Calculated properties

With r²SCAN, we obtain for CaZn4Ge2 (space group #10) a mean Bader basin volume (Ca) of 14.2 Å³, a mean Bader basin volume (Zn) of 15.4 Å³ and a mean Bader basin volume (Ge) of 24.1 Å³.

Calculations on melt-quenched amorphous GeAsSe (atomic ratio Ge:As:Se = 31:28:41) with r²SCAN+rVV10 (remark: a learned potential made the glass; this method failed its lab check; its conductivities tend to be low) yield a Allen-Feldman thermal conductivity at 300 K of 0.173 W/(m K) and a thermal diffusivity at 300 K of 0.122 mm²/s.

Calculations on N2O (space group #62) with r²SCAN+rVV10 shifted to the HSE06 gap yield a calculated onset above band gap of 0.15 eV, an onset of direct absorption at 10 per μm of 7.75 eV, a direct absorption at 589 nm of 0.00 per μm and an efficiency of an ideal solar cell 0.5 μm thick by direct absorption of 0.0 %.

Calculations on Zr2Ga (space group #140) with HSE (remark: without LO-TO splitting) yield a top optical phonon of 230 cm-1.

Calculations on AgCu2RuF8 (space group #2) with r²SCAN yield an elastic constant (C44) of 19.7 GPa, an elastic constant (C55) of 12.8 GPa, an elastic constant (C66) of 39.9 GPa, an elastic constant (C14) of 1.1 GPa, an elastic constant (C15) of -3.8 GPa and an elastic constant (C16) of -10.0 GPa.

With r²SCAN, we obtain for Ca4CuZn3 (space group #25) a width of hyperbolic range of 0.00 eV and a mean interband ε2 from 800 to 2500 nm of 30.

With r²SCAN+U+rVV10, we obtain for Cs3NaMn2I9 (space group P-3m1) a nearest neighbours (Mn–I) of 2.79 Å, a nearest neighbours (Na–I) of 3.05 Å and a nearest neighbours (Cs–I) of 4.08 Å.

Calculations on Sr3NiO (space group #221) with r²SCAN+rVV10 yield an energy of formation of -0.99 eV/atom.